Ag6SnSb (space group Pmm2) | r2SCAN | plasma frequency 4.71 eV | root mean square (RMS) electron velocity on the Fermi surface 8.51 ×10⁵ m/s | interconnect figure of merit ρλ 19.8 ×10⁻¹⁶ Ω m² | plasma frequency along the direction where it is lowest 4.21 eV | Drude plasma energy (maximum over directions) 5.40 eV | ρ × λ (best axis) 16.4 ×10⁻¹⁶ Ω m²